DFT results

TiCu4Zn3 in P4/mmm was studied in r²SCAN, where its average Bader volume of Ti equals 10.1 Å³, its average Bader volume of Cu equals 13.7 Å³ and its average Bader volume of Zn equals 12.7 Å³. Within r²SCAN, Ge3 Ir4 Ti1 Y2 in P-4m2 is found to have an average Bader volume of Y of 15.0 Å³, an average Bader volume of Ti of 10.4 Å³, an average Bader volume of Ir of 23.2 Å³ and an average Bader volume of Ge of 15.2 Å³. C3 Sc4 Si3 W2 in C2/c was studied in r²SCAN, where its average Bader volume of Sc equals 10.2 Å³, its average Bader volume of W equals 14.7 Å³, its average Bader volume of Si equals 21.7 Å³ and its average Bader volume of C equals 13.2 Å³. Within r2SCAN+rVV10, BaScBi in I4/mmm is found to have an average Bader volume of Ba of 32.2 Å³, an average Bader volume of Sc of 20.5 Å³ and an average Bader volume of Bi of 49.7 Å³. Within r2SCAN+rVV10, tin(II) sulfate in P-1 is found to have an average Bader volume of Sn of 22.1 Å³, an average Bader volume of S of 3.5 Å³ and an average Bader volume of O of 15.1 Å³. Within r²SCAN, BaAu2ZnSn in I-4m2 is found to have an average Bader volume of Ba of 26.7 Å³, an average Bader volume of Au of 28.2 Å³, an average Bader volume of Zn of 17.0 Å³ and an average Bader volume of Sn of 23.2 Å³. Within r2SCAN+rVV10, C$_{13}$H$_{9}$ClN$_{2}$O$_{4}$ in P-1 is found to have an average Bader volume of C of 9.1 Å³, an average Bader volume of H of 5.0 Å³, an average Bader volume of O of 16.5 Å³, an average Bader volume of N of 13.3 Å³ and an average Bader volume of Cl of 28.3 Å³. elpasolite Rb2NaAlF6 in Fm-3m was studied in r²SCAN, where its average Bader volume of Rb equals 22.5 Å³, its average Bader volume of Na equals 8.1 Å³, its average Bader volume of Al equals 3.0 Å³ and its average Bader volume of F equals 14.2 Å³.